First-principles data

Task: estimate the r2SCAN+rVV10 result for Mg3Ge6Sb8 in No. 212.
Answer: energy above the ground-state hull 56 meV atom⁻¹, cohesive energy 3.16 eV per atom, volumetric mass density 4.89 g/cm3 and SOC-corrected formation energy -0.088 eV per atom